CaMg2Pd2 [I4/mmm, tetragonal] by r2SCAN meta-GGA -> plasma frequency 5.62 eV, rms Fermi velocity 8.74 ×10⁵ m/s, resistivity times mean free path 14.3 ×10⁻¹⁶ Ω m², lowest plasma frequency 5.19 eV, highest plasma frequency 6.38 eV, resistivity times mean free path along best axis 11.5 ×10⁻¹⁶ Ω m²
Zr3Si2 [P4/mbm, tetragonal] by r2SCAN meta-GGA -> plasma frequency 3.54 eV, rms Fermi velocity 3.41 ×10⁵ m/s, resistivity times mean free path 13.9 ×10⁻¹⁶ Ω m², lowest plasma frequency 3.38 eV, highest plasma frequency 3.85 eV, resistivity times mean free path along best axis 11.7 ×10⁻¹⁶ Ω m²
CoPd2Pt5 [I4/mmm, tetragonal] by r2SCAN meta-GGA -> plasma frequency 4.18 eV, rms Fermi velocity 3.08 ×10⁵ m/s, resistivity times mean free path 9.84 ×10⁻¹⁶ Ω m², lowest plasma frequency 3.44 eV, highest plasma frequency 4.50 eV, resistivity times mean free path along best axis 8.52 ×10⁻¹⁶ Ω m²
Ca2NiB10 [Pbam] by r2SCAN meta-GGA -> plasma frequency 1.45 eV, rms Fermi velocity 3.62 ×10⁵ m/s, resistivity times mean free path 88.7 ×10⁻¹⁶ Ω m², lowest plasma frequency 1.11 eV, highest plasma frequency 1.76 eV, resistivity times mean free path along best axis 62.1 ×10⁻¹⁶ Ω m²
Sc3Ti3In2 [Pm] by r2SCAN meta-GGA -> plasma frequency 1.90 eV, rms Fermi velocity 2.49 ×10⁵ m/s, resistivity times mean free path 36.8 ×10⁻¹⁶ Ω m², lowest plasma frequency 1.68 eV, highest plasma frequency 2.06 eV, resistivity times mean free path along best axis 30.2 ×10⁻¹⁶ Ω m²
Cu3CoO6 [Cmmm, orthorhombic] by r2SCAN+U -> plasma frequency 2.16 eV, rms Fermi velocity 2.83 ×10⁵ m/s, resistivity times mean free path 31.2 ×10⁻¹⁶ Ω m², lowest plasma frequency 1.55 eV, highest plasma frequency 2.91 eV, resistivity times mean free path along best axis 18.7 ×10⁻¹⁶ Ω m²
Y5SbS5 [C2/m, monoclinic] by r2SCAN+rVV10 -> plasma frequency 3.65 eV, rms Fermi velocity 6.80 ×10⁵ m/s, resistivity times mean free path 26.0 ×10⁻¹⁶ Ω m², lowest plasma frequency 3.08 eV, highest plasma frequency 4.08 eV, resistivity times mean free path along best axis 21.3 ×10⁻¹⁶ Ω m²
Sc2Pd2Al [C2/c, monoclinic] by r2SCAN meta-GGA -> plasma frequency 3.20 eV, rms Fermi velocity 3.51 ×10⁵ m/s, resistivity times mean free path 18.0 ×10⁻¹⁶ Ω m², lowest plasma frequency 2.38 eV, highest plasma frequency 3.89 eV, resistivity times mean free path along best axis 12.5 ×10⁻¹⁶ Ω m²
NpAm2O6 [P-3m1, trigonal] by r2SCAN+U -> plasma frequency 1.98 eV, rms Fermi velocity 1.87 ×10⁵ m/s, resistivity times mean free path 24.0 ×10⁻¹⁶ Ω m², lowest plasma frequency 1.45 eV, highest plasma frequency 2.19 eV, resistivity times mean free path along best axis 20.2 ×10⁻¹⁶ Ω m²
CrFe2Ni9 [P4/mmm, tetragonal] by r2SCAN meta-GGA -> plasma frequency 4.00 eV, rms Fermi velocity 2.85 ×10⁵ m/s, resistivity times mean free path 10.9 ×10⁻¹⁶ Ω m², lowest plasma frequency 3.71 eV, highest plasma frequency 4.14 eV, resistivity times mean free path along best axis 10.2 ×10⁻¹⁶ Ω m²
Sc5Mg2Pd2Ga [P4/mbm, tetragonal] by r2SCAN meta-GGA -> plasma frequency 2.63 eV, rms Fermi velocity 2.67 ×10⁵ m/s, resistivity times mean free path 21.5 ×10⁻¹⁶ Ω m², lowest plasma frequency 2.14 eV, highest plasma frequency 3.41 eV, resistivity times mean free path along best axis 15.3 ×10⁻¹⁶ Ω m²
LaNi2AsP [P4/nmm, tetragonal] by r2SCAN meta-GGA -> plasma frequency 3.62 eV, rms Fermi velocity 4.62 ×10⁵ m/s, resistivity times mean free path 18.5 ×10⁻¹⁶ Ω m², lowest plasma frequency 2.66 eV, highest plasma frequency 4.02 eV, resistivity times mean free path along best axis 14.7 ×10⁻¹⁶ Ω m²
Mg2AlSi [P2_1/m, monoclinic] by r2SCAN meta-GGA -> plasma frequency 4.58 eV, rms Fermi velocity 8.03 ×10⁵ m/s, resistivity times mean free path 20.7 ×10⁻¹⁶ Ω m², lowest plasma frequency 3.31 eV, highest plasma frequency 5.30 eV, resistivity times mean free path along best axis 15.8 ×10⁻¹⁶ Ω m²
Fe3AuN [Pm-3m] by r2SCAN meta-GGA -> plasma frequency 3.32 eV, rms Fermi velocity 3.18 ×10⁵ m/s, resistivity times mean free path 17.0 ×10⁻¹⁶ Ω m², spin polarisation of current 19 %
TiGa2Al [I4/mmm, tetragonal] by r2SCAN meta-GGA -> plasma frequency 4.57 eV, rms Fermi velocity 5.85 ×10⁵ m/s, resistivity times mean free path 14.5 ×10⁻¹⁶ Ω m², lowest plasma frequency 4.41 eV, highest plasma frequency 4.65 eV, resistivity times mean free path along best axis 13.9 ×10⁻¹⁶ Ω m²
Ca2Ni4Ga3Si [P-4m2, tetragonal] by r2SCAN meta-GGA -> plasma frequency 4.28 eV, rms Fermi velocity 4.58 ×10⁵ m/s, resistivity times mean free path 13.2 ×10⁻¹⁶ Ω m², lowest plasma frequency 3.28 eV, highest plasma frequency 4.70 eV, resistivity times mean free path along best axis 10.6 ×10⁻¹⁶ Ω m²
Au4In2Ga [Cmcm, orthorhombic] by r2SCAN meta-GGA -> plasma frequency 5.14 eV, rms Fermi velocity 8.41 ×10⁵ m/s, resistivity times mean free path 16.6 ×10⁻¹⁶ Ω m², lowest plasma frequency 4.57 eV, highest plasma frequency 5.55 eV, resistivity times mean free path along best axis 14.6 ×10⁻¹⁶ Ω m²
Ca4MgGa2 [R-3m, rhombohedral] by r2SCAN meta-GGA -> plasma frequency 1.75 eV, rms Fermi velocity 2.19 ×10⁵ m/s, resistivity times mean free path 42.7 ×10⁻¹⁶ Ω m², lowest plasma frequency 1.62 eV, highest plasma frequency 1.81 eV, resistivity times mean free path along best axis 41.0 ×10⁻¹⁶ Ω m²
Zr4Sn [Imma] by r2SCAN meta-GGA -> plasma frequency 2.03 eV, rms Fermi velocity 2.09 ×10⁵ m/s, resistivity times mean free path 27.1 ×10⁻¹⁶ Ω m², lowest plasma frequency 1.54 eV, highest plasma frequency 2.29 eV, resistivity times mean free path along best axis 21.2 ×10⁻¹⁶ Ω m²
Ca2PtZn2 [C2/c, monoclinic] by r2SCAN meta-GGA -> plasma frequency 3.23 eV, rms Fermi velocity 4.60 ×10⁵ m/s, resistivity times mean free path 24.4 ×10⁻¹⁶ Ω m², lowest plasma frequency 2.93 eV, highest plasma frequency 3.65 eV, resistivity times mean free path along best axis 21.7 ×10⁻¹⁶ Ω m²
Nb3Mn2Ga3 [Immm, orthorhombic] by r2SCAN meta-GGA -> plasma frequency 2.64 eV, rms Fermi velocity 2.82 ×10⁵ m/s, resistivity times mean free path 21.4 ×10⁻¹⁶ Ω m², lowest plasma frequency 1.40 eV, highest plasma frequency 3.43 eV, resistivity times mean free path along best axis 13.1 ×10⁻¹⁶ Ω m²
WNiRh2 [Pmmn, orthorhombic] by r2SCAN meta-GGA -> plasma frequency 3.49 eV, rms Fermi velocity 2.95 ×10⁵ m/s, resistivity times mean free path 13.6 ×10⁻¹⁶ Ω m², lowest plasma frequency 2.86 eV, highest plasma frequency 4.00 eV, resistivity times mean free path along best axis 10.9 ×10⁻¹⁶ Ω m²
LaY3Cu2 [P4/mmm] by r2SCAN meta-GGA -> plasma frequency 3.91 eV, rms Fermi velocity 3.95 ×10⁵ m/s, resistivity times mean free path 13.4 ×10⁻¹⁶ Ω m², lowest plasma frequency 2.66 eV, highest plasma frequency 4.41 eV, resistivity times mean free path along best axis 10.6 ×10⁻¹⁶ Ω m²
Au2TaAl [P4mm] by r2SCAN meta-GGA -> plasma frequency 5.35 eV, rms Fermi velocity 8.64 ×10⁵ m/s, resistivity times mean free path 15.4 ×10⁻¹⁶ Ω m², lowest plasma frequency 4.28 eV, highest plasma frequency 5.81 eV, resistivity times mean free path along best axis 13.3 ×10⁻¹⁶ Ω m²
Rb2MgU2Se6 [C2/m, monoclinic] by r2SCAN+rVV10 -> plasma frequency 0.49 eV, rms Fermi velocity 1.17 ×10⁵ m/s, resistivity times mean free path 258 ×10⁻¹⁶ Ω m², lowest plasma frequency 0.03 eV, highest plasma frequency 0.82 eV, resistivity times mean free path along best axis 94.3 ×10⁻¹⁶ Ω m²
Pd6AlSe2 [I4mm, tetragonal] by r2SCAN meta-GGA -> plasma frequency 2.83 eV, rms Fermi velocity 3.41 ×10⁵ m/s, resistivity times mean free path 22.2 ×10⁻¹⁶ Ω m², lowest plasma frequency 1.98 eV, highest plasma frequency 3.17 eV, resistivity times mean free path along best axis 17.4 ×10⁻¹⁶ Ω m²
Pd12GaBi3 [P4/mmm, tetragonal] by r2SCAN meta-GGA -> plasma frequency 3.10 eV, rms Fermi velocity 3.52 ×10⁵ m/s, resistivity times mean free path 20.3 ×10⁻¹⁶ Ω m², lowest plasma frequency 2.41 eV, highest plasma frequency 3.40 eV, resistivity times mean free path along best axis 17.1 ×10⁻¹⁶ Ω m²
Y12Ga9Ge11 [Amm2, orthorhombic] by r2SCAN meta-GGA -> plasma frequency 3.10 eV, rms Fermi velocity 5.18 ×10⁵ m/s, resistivity times mean free path 27.6 ×10⁻¹⁶ Ω m², lowest plasma frequency 3.03 eV, highest plasma frequency 3.17 eV, resistivity times mean free path along best axis 26.2 ×10⁻¹⁶ Ω m²
V2Rh2Pd [P4/mbm, tetragonal] by r2SCAN meta-GGA -> plasma frequency 2.86 eV, rms Fermi velocity 2.60 ×10⁵ m/s, resistivity times mean free path 18.0 ×10⁻¹⁶ Ω m², lowest plasma frequency 2.10 eV, highest plasma frequency 3.98 eV, resistivity times mean free path along best axis 9.49 ×10⁻¹⁶ Ω m²
Ba2CaMg3Sn4 [P-4m2, tetragonal] by r2SCAN meta-GGA -> plasma frequency 3.65 eV, rms Fermi velocity 6.88 ×10⁵ m/s, resistivity times mean free path 33.4 ×10⁻¹⁶ Ω m², lowest plasma frequency 0.47 eV, highest plasma frequency 4.46 eV, resistivity times mean free path along best axis 22.7 ×10⁻¹⁶ Ω m²
antiperovskite Fe3PtN by r2SCAN meta-GGA -> plasma frequency 4.00 eV, rms Fermi velocity 3.25 ×10⁵ m/s, resistivity times mean free path 11.0 ×10⁻¹⁶ Ω m², spin polarisation of current -27 %
HoNi4Au [F-43m, cubic] by r2SCAN meta-GGA -> plasma frequency 3.15 eV, rms Fermi velocity 2.39 ×10⁵ m/s, resistivity times mean free path 15.0 ×10⁻¹⁶ Ω m², spin polarisation of current -6 %